According to DFT (PBEsol), CrPt₃ intermetallic (I4/mmm, No. 139) has a DOS near EF (about ±0.4 eV) of 1.056 states/eV per atom and a largest local magnetic moment (spin contribution) of 2.442 μ_B. In the lab, CrPt3 (Pm-3m) shows an ordered moment of 2.22 μB (for Cr, 300 K, ordered alloy). According to BEEF-vdW, neutral antisite cobalt on the nickel sublattice (Co_Ni) (site 2 of 3) in CoPt₃Ni₂ intermetallic (C2/m, No. 12) (36-atom supercell) has a DOS near EF (about ±0.4 eV) of 1.268 states/eV per atom, a spin polarization P close to the Fermi level of -48.86 %, a total spin magnetic moment of the cell of 27.99 μ_B and a largest local magnetic moment (spin contribution) of 1.967 μ_B.